Calculated properties

r2SCAN predicts that Zn8Ag3 in C2/m has a ΔE_hull of 36 meV per atom, a cohesion energy of 1.86 eV atom⁻¹, a N(E_F) of 0.21 per eV per atom, a γ_band of 5.4 mJ/(mol K²) and a ρ of 8.62 g/cm^3.
r2SCAN predicts that Mg6Pd5Pt in Cmmm has a ΔE_hull of 0.0 meV per atom, a cohesion energy of 3.79 eV atom⁻¹, a N(E_F) of 0.29 per eV per atom, a γ_band of 8.3 mJ/(mol K²), a ρ of 7.72 g/cm^3 and a ΔE_f with SOC of -0.744 eV atom⁻¹.
r2SCAN gives Ni2Hf2Sc in P4/mbm a ΔE_hull of 71 meV per atom, a cohesion energy of 5.56 eV atom⁻¹, a N(E_F) of 0.88 per eV per atom, a γ_band of 10.35 mJ/(mol K²), a ρ of 10 g/cm^3 and a ΔE_f with SOC of -0.358 eV atom⁻¹.
PBEsol+DMFT gives TaNbW2 in P2/m a γ of 7.096 mJ/(mol K²).
r2SCAN+rVV10 gives amorphous Al68Ti19Ba13 oxide (remark: a learned potential made the glass) a lattice vibrational entropy at room temperature of 1.95 k_B per atom and a zero-point vibrational energy (ZPVE) of 82.8 meV per atom.
r2SCAN+U predicts that Co2CsP6O18 in C2/m has a ΔE_hull of 0.0 meV per atom, a N(E_F) of 0.21 per eV per atom, a γ_band of 13.5 mJ/(mol K²) and a ρ of 3.11 g/cm^3.
r2SCAN predicts that ZnSc6P2Se3 in C2/m has a ΔE_hull of 68 meV per atom, a cohesion energy of 4.88 eV atom⁻¹, a N(E_F) of 0.35 per eV per atom, a γ_band of 10.0 mJ/(mol K²) and a ρ of 4.42 g/cm^3.
r2SCAN gives Ga2Sr5As in I4/mcm a ΔE_hull of 53 meV per atom, a cohesion energy of 2.82 eV atom⁻¹, a N(E_F) of 0.42 per eV per atom, a γ_band of 7.84 mJ/(mol K²) and a ρ of 4.09 g/cm^3.
r2SCAN predicts that La2MgIr4As3 in P-4m2 has a ΔE_hull of 83 meV per atom, a cohesion energy of 5.52 eV atom⁻¹, a N(E_F) of 0.34 per eV per atom, a γ_band of 8.1 mJ/(mol K²), a ρ of 11.46 g/cm^3 and a ΔE_f with SOC of -0.831 eV atom⁻¹.
r2SCAN gives CaMg2Pt in Cmcm a ΔE_hull of 0.0 meV per atom, a cohesion energy of 3.47 eV atom⁻¹, a N(E_F) of 0.55 per eV per atom, a γ_band of 5.16 mJ/(mol K²), a ρ of 5.20 g/cm^3 and a ΔE_f with SOC of -0.659 eV atom⁻¹.
PBEsol+DMFT gives V5S6 in P-31c a γ of 28.35 mJ/(mol K²).
PBEsol+DMFT gives CoLa in P63/mmc (-1% biaxial strain in the (0001) plane) a γ of 16.474 mJ/(mol K²).